First-principles data

rhombohedral magnesium mercury chloride Mg$_{4}$HgCl$_{10}$ in R$\bar{3}$m by r2SCAN+rVV10 => magnetic moment per formula unit 0.00 μB
tetragonal AlCuP$_{4}$Si$_{2}$ in I$\bar{4}$2m by HSE06 hybrid DFT => magnetic moment per formula unit 0.00 μB
tetragonal niobium manganese germanide Nb$_{9}$Mn$_{4}$Ge in I4/mcm by r2SCAN meta-GGA => magnetic moment per formula unit 0.00 μB
trigonal AsF$_{6}$NiRb in P3 by r2SCAN+U => magnetic moment per formula unit 2.00 μB
FePtNi in Imm2 by DFT (PBEsol) => magnetic moment per formula unit 3.68 μB
tetragonal AgHgMgS$_{4}$Tl in I$\bar{4}$ by r2SCAN meta-GGA => magnetic moment per formula unit 0.00 μB
tetragonal AlCo$_{2}$Fe$_{2}$GaZr$_{2}$ in P$\bar{4}$m2 by r2SCAN meta-GGA => magnetic moment per formula unit 0.00 μB
trigonal Co-Ni-Zn-Ga compound Co$_{3}$Ni$_{4}$ZnGa$_{4}$ in P$\bar{3}$m1 by r2SCAN meta-GGA (remark: the magnetic order is undecided) => magnetic moment per formula unit 0.00 μB